DFT results

Task: estimate the PET-MAD, anharmonic (SCPH), at 300 K, on a structure that the potential relaxed and DFT didn't result for SnAu₂Na₂ (space group C2/c, no. 15) (temperature: 300).
Answer: volume at 300 K by SCPH in a learned potential 24.05 Å³ per atom and vibrational entropy at 300 K by SCPH in a learned potential 226.5 J/(mol K)

Q: What does PET-OMAD, anharmonic (SCPH), at 300 K, on a structure that the potential relaxed and DFT didn't give for ordered Hf₀.₂₅Ti₀.₇₅ (space group P6₃/mmc, no. 194) (temperature: 300)?
A: The volume at 300 K by SCPH in a learned potential is 18.12 Å³ per atom and the vibrational entropy at 300 K by SCPH in a learned potential is 34.6 J/(mol K).

Q: What does PET-OMAD, anharmonic (SCPH), at 300 K, on a structure that the potential relaxed and DFT didn't give for SnCd₄Mg₁₁Te₁₆ (space group I4̄2m, no. 121) (temperature: 300)?
A: The volume at 300 K by SCPH in a learned potential is 34.37 Å³ per atom and the vibrational entropy at 300 K by SCPH in a learned potential is 1354 J/(mol K).